DFT results

Within r2SCAN, RbCo2Se3 in Cmcm is found to have a rms displacement at 298 K (Se, a) of 0.151 Å, a rms displacement at 298 K (Se, b) of 0.178 Å and a rms displacement at 298 K (Se, c) of 0.129 Å.
MgScInS4 in Imma was studied in r2SCAN, where its rms displacement at 298 K (Mg, a) equals 0.105 Å, its rms displacement at 298 K (Mg, b) equals 0.110 Å, its rms displacement at 298 K (Mg, c) equals 0.113 Å, its rms displacement at 298 K (Sc, a) equals 0.100 Å, its rms displacement at 298 K (Sc, b) equals 0.092 Å and its rms displacement at 298 K (Sc, c) equals 0.097 Å.
RbVF4·2H2O in C2/c was studied in r2SCAN+U, where its rms displacement at 298 K (Rb, a) equals 0.181 Å, its rms displacement at 298 K (Rb, b) equals 0.143 Å, its rms displacement at 298 K (Rb, c) equals 0.210 Å, its rms displacement at 298 K (V, a) equals 0.106 Å, its rms displacement at 298 K (V, b) equals 0.127 Å and its rms displacement at 298 K (V, c) equals 0.119 Å.
Within r2SCAN+U, melilite-type Ba2CoGe2O7 is found to have a rms displacement at 298 K (O, c) of 0.095 Å and a rms displacement at 298 K (O, perpendicular to c) of 0.111 Å.